Calculated properties

tetragonal NbTa2B3O12 (No. 141) was studied in harmonic phonons in HSE06 (as a correction to r²SCAN's), where its HSE06 ratio of the top to the bottom of the first phonon gap (1 if gapless) equals 1.03, its ZPE (HSE06) equals 103.1 meV atom⁻¹, its vibrational entropy at 298 K (HSE06) equals 203 J/(mol K) and its C_V (298 K, harmonic, HSE06) equals 263 J/(mol K).
Within harmonic phonons in HSE06 (as a correction to r²SCAN's), monoclinic Sc3CuO5 (No. 15) (element: Cu) is found to have a HSE06 ratio of the top to the bottom of the first phonon gap (1 if gapless) of 1, a ZPE (HSE06) of 65.5 meV atom⁻¹, a vibrational entropy at 298 K (HSE06) of 163.8 J/(mol K), a C_V (298 K, harmonic, HSE06) of 173.7 J/(mol K), a centroid of the Cu partial vibrational density of states (VDOS) in HSE06 of 147 cm⁻¹ and an average force constant of copper (HSE06) of 115 N/m.
Within harmonic phonons in HSE06 (as a correction to r²SCAN's), monoclinic SnZnLa2O6 (No. 14) (element: Sn) is found to have a HSE06 ratio of the top to the bottom of the first phonon gap (1 if gapless) of 1.04, a ZPE (HSE06) of 55.2 meV atom⁻¹, a vibrational entropy at 298 K (HSE06) of 232 J/(mol K), a C_V (298 K, harmonic, HSE06) of 205 J/(mol K), a centroid of the Sn partial vibrational density of states (VDOS) in HSE06 of 220 cm⁻¹ and an average force constant of tin (HSE06) of 446 N/m.
Within harmonic phonons in HSE06 (as a correction to r²SCAN's), MgWO4 (F-43m) (element: Mg) is found to have a HSE06 ratio of the top to the bottom of the first phonon gap (1 if gapless) of 2, a ZPE (HSE06) of 73.5 meV atom⁻¹, a vibrational entropy at 298 K (HSE06) of 144.0 J/(mol K), a C_V (298 K, harmonic, HSE06) of 109.2 J/(mol K), a centroid of the Mg partial vibrational density of states (VDOS) in HSE06 of 363 cm⁻¹ and an average force constant of magnesium (HSE06) of 206 N/m. In the lab, MgWO4 (P2/c) shows a heat capacity of 26.14 cal/(mol K) (298 K). In the lab, MgWO4 (monoclinic, P2/c) shows a standard entropy of 101.17 J/(mol K) (298.15 K).
Within harmonic phonons in HSE06 (as a correction to r²SCAN's), K2NaGaP2 (Ibam) is found to have a HSE06 ratio of the top to the bottom of the first phonon gap (1 if gapless) of 1.04, a ZPE (HSE06) of 30.7 meV atom⁻¹, a vibrational entropy at 298 K (HSE06) of 206.4 J/(mol K) and a C_V (298 K, harmonic, HSE06) of 140.4 J/(mol K).
monoclinic ZrNa2TeO6 (No. 14) (element: Zr) was studied in harmonic phonons in HSE06 (as a correction to r²SCAN's), where its HSE06 ratio of the top to the bottom of the first phonon gap (1 if gapless) equals 1.2, its ZPE (HSE06) equals 64.9 meV atom⁻¹, its vibrational entropy at 298 K (HSE06) equals 200 J/(mol K), its C_V (298 K, harmonic, HSE06) equals 193 J/(mol K), its centroid of the Zr partial vibrational density of states (VDOS) in HSE06 equals 236 cm⁻¹ and its average force constant of zirconium (HSE06) equals 368 N/m.
Within harmonic phonons in HSE06 (as a correction to r²SCAN's), delafossite copper scandium oxide (CuScO2) (No. 166) (element: Cu) is found to have a HSE06 ratio of the top to the bottom of the first phonon gap (1 if gapless) of 1.07, a ZPE (HSE06) of 62.8 meV atom⁻¹, a vibrational entropy at 298 K (HSE06) of 83.6 J/(mol K), a C_V (298 K, harmonic, HSE06) of 78.0 J/(mol K), a centroid of the Cu partial vibrational density of states (VDOS) in HSE06 of 161 cm⁻¹ and an average force constant of copper (HSE06) of 170 N/m.
pyrochlore V2Lu2O7 was studied in harmonic phonons in HSE06 (with PBEsol+U's Born charges), where its HSE06 ratio of the top to the bottom of the first phonon gap (1 if gapless) equals 1.07, its ZPE (HSE06) equals 62.9 meV atom⁻¹, its vibrational entropy at 298 K (HSE06) equals 242 J/(mol K) and its C_V (298 K, harmonic, HSE06) equals 213 J/(mol K).